{"formula": "AgFO2Sr2", "sg": "R-3m", "xc": "r²SCAN", "effective hole mass parallel to the ab plane [m_0]": 5.1}